crystal & space group & functional & result \\
\hline
monoclinic La₄AuAsSe₂ & P2/m, monoclinic & r²SCAN+rVV10 & occupation n_4s per As atom 1.5; arsenic 4s band centre (filled states only, Fermi level at zero) -10.40 eV; occupation n_4p per As atom 3.8; arsenic 4p band centre (filled states only, Fermi level at zero) -2.40 eV; occupation n_4p per Se atom 4.5; selenium 4p band centre (filled states only, Fermi level at zero) -4.07 eV \\
Ru2GeAs & Pmc21 & r2SCAN & occupation n_4d per Ru atom 7.4; ruthenium 4d band centre (filled states only, Fermi level at zero) -2.55 eV; occupation n_4s per Ge atom 1.3; germanium 4s band centre (filled states only, Fermi level at zero) -9.16 eV; occupation n_4p per Ge atom 2.6; germanium 4p band centre (filled states only, Fermi level at zero) -3.88 eV \\
tetragonal TiPd₃Be₂ & P4/mmm, tetragonal & r2SCAN & occupation n_3d per Ti atom 2.8; titanium 3d band centre (filled states only, Fermi level at zero) -1.82 eV; occupation n_4d per Pd atom 9.2; palladium 4d band centre (filled states only, Fermi level at zero) -3.95 eV \\
tetragonal Gd₂Be₂GeO₇ & P4̄2₁m, tetragonal & r2SCAN & occupation n_4p per Ge atom 1.0; mean energy of the filled germanium 4p states measured from the valence band edge -4.30 eV; occupation n_2p per O atom 5.0; mean energy of the filled oxygen 2p states measured from the valence band edge -2.11 eV \\
hexagonal UCo₄B & P6/mmm, hexagonal & r2SCAN & occupation n_2p per B atom 2.6; boron 2p band centre (filled states only, Fermi level at zero) -4.39 eV \\
rhombohedral Ag₃Bi₃AlS₈ & R3̄m, rhombohedral & r2SCAN & occupation n_3p per S atom 4.7; sulfur 3p band centre (filled states only, Fermi level at zero) -2.97 eV \\
orthorhombic Ba₃Zn₄Ge₄ & Immm, orthorhombic & r2SCAN & occupation n_4p per Ge atom 4.0; germanium 4p band centre (filled states only, Fermi level at zero) -2.28 eV \\
MgZr5N6 & C2/m & r2SCAN & occupation n_4d per Zr atom 2.4; zirconium 4d band centre (filled states only, Fermi level at zero) -4.24 eV; occupation n_2p per N atom 4.2; nitrogen 2p band centre (filled states only, Fermi level at zero) -4.87 eV \\
trigonal Ba₃Sc₂ZrO₉ & P3̄m1, trigonal & r2SCAN & occupation n_5p per Ba atom 5.9; barium 5p band centre (filled states only, Fermi level at zero) -10.44 eV; occupation n_3d per Sc atom 1.2; scandium 3d band centre (filled states only, Fermi level at zero) -2.11 eV; occupation n_4d per Zr atom 1.9; zirconium 4d band centre (filled states only, Fermi level at zero) -2.55 eV \\
trigonal BaBiTeO₆ & P312, trigonal & r2SCAN & occupation n_5s per Te atom 0.7; tellurium 5s band centre (filled states only, Fermi level at zero) -10.38 eV; occupation n_5p per Te atom 1.2; tellurium 5p band centre (filled states only, Fermi level at zero) -6.18 eV; occupation n_2p per O atom 5.0; oxygen 2p band centre (filled states only, Fermi level at zero) -3.37 eV \\
tetragonal Sr₃SnRuO₇ & I4mm, tetragonal & r2SCAN & occupation n_2p per O atom 5.2; oxygen 2p band centre (filled states only, Fermi level at zero) -3.80 eV \\
MnTi5(PO4)6 & P1 & r²SCAN+U & occupation n_3d per Mn atom 5.2; mean energy of the filled manganese 3d states measured from the valence band edge -2.53 eV; occupation n_3d per Ti atom 2.0; mean energy of the filled titanium 3d states measured from the valence band edge -4.08 eV; occupation n_3p per P atom 1.0; mean energy of the filled phosphorus 3p states measured from the valence band edge -7.53 eV \\